First-principles data

Compound	Symmetry	Functional	Result
PdCu2Sb2	Pmn21	GGA-PBEsol	cell volume V 1482 Å³; number of atoms in the cell 80
InGaO3	R32	MACE-MPA-0 (machine-learned potential)	unit cell volume (hexagonal axes, Z = 6) 346.5 Å³
YAgIn₂	P4/mmm	r²SCAN	cell volume V 92.48 Å³; number of atoms in the cell 4
PtAg	Pm3̄m	LAK	unit-cell volume 35.34 Å³; number of atoms in the cell 2
Fe3TeO6	R3	PET-OMat-S (machine-learned potential)	cell volume V (hexagonal axes) 353.2 Å³; number of formula units Z 3
Cd₄Bi₃SbO₁₄	C2/m	r²SCAN	unit-cell volume (44 atoms) 596.2 Å³; volume per atom 13.55 Å³
Mn₂Sc₇S₁₀	C2/m	r²SCAN	conventional cell volume (Z = 2) 699.6 Å³
NaNO3	R32	r²SCAN	unit cell volume (hexagonal axes, 15 atoms) 189.5 Å³
Ti₂Sn₂SSe₇	Cm	rVV10	volume of the conventional unit cell 593.3 Å³; number of atoms in the cell 24
Mn₄Fe₃Ni	P4/mmm	MACE-MPA-0 (machine-learned potential)	conventional cell volume (8 atoms) 93.01 Å³
Cs₂NaAu₃Bi₂	R3m	r2SCAN+rVV10	conventional cell volume (hexagonal axes, Z = 3) 793.7 Å³; volume per atom 33.07 Å³
CsSrBi	P4/nmm	MACE-MPA-0+D3(BJ) (machine-learned potential)	conventional cell volume 281.3 Å³; number of formula units Z 2